First-principles data

| formula | symmetry | system | theory | remark | result |
|---|---|---|---|---|---|
| monoclinic Al3Mo2Sc4C3 | No. 15 | - | r²SCAN | - | cell volume per atom 16 Å³ per atom |
| monoclinic PtNiCa2O6 | No. 12 | - | r2SCAN+U | - | cell volume per atom 11 Å³ per atom |
| tetragonal BiLaO2Te | No. 107 | holes in the valence band | r2SCAN+SOC | The undoped crystal's own electrons and holes change the coefficient by 10 μV/K or more up to 10¹⁸ per cm³ at 600 K and up to 10¹⁹ at 900 K, and the second set's often at heavier doping and lower temperature too. Those values hang on the gap, and on giving electrons and holes the same relaxation time. r2SCAN usually makes a gap too narrow. HSE06 gives these bands a gap of 1.01 eV | highest power factor normalised by the relaxation time at 300 K 47 ×10¹⁰ W/(m K² s); highest power factor normalised by the relaxation time at 600 K 91 ×10¹⁰ W/(m K² s); highest power factor normalised by the relaxation time at 900 K 120 ×10¹⁰ W/(m K² s) |
| monoclinic Ta2Co2O7 | No. 12 | - | r2SCAN+U | - | crystallographic density Dx 6.66 g/cm^3 |
| cubic Al2NiZr3C | No. 227 | - | r²SCAN | - | electric field gradient Vzz at Zr -11.1 ×10²¹ V/m²; electric field gradient asymmetry η at the zirconium nucleus 0.28; unsigned quadrupole coupling constant (QCC) of Zr 47.0 MHz; highest-frequency Zr NQR line 13.9 MHz; electric field gradient Vzz at Ni -0.35 ×10²¹ V/m²; electric field gradient asymmetry η at the nickel nucleus 0.00 |
| alpha-NaFeO2-type HfSrN2 | - | - | r²SCAN | - | electron effective mass m* 0.29 mₑ |
| CuRuO(AsO4) | P-1 | - | r²SCAN | - | elastic stiffness C24 17.4 GPa; elastic stiffness C25 2.2 GPa; elastic stiffness C26 -32.6 GPa; elastic stiffness C34 -14.5 GPa; elastic stiffness C35 -3.0 GPa; elastic stiffness C36 -17.9 GPa |
| nickel germanide–Cd2SeTe(001) interface | - | - | r2SCAN with HSE06 band edges | this method failed a lab check: a barrier's change between two contacts on one III–V crystal; this method failed a lab check: a barrier's change between two nitrides or other such compounds on Si or Ge | Schottky barrier Φn 0.123 eV; Schottky barrier Φp 0.974 eV |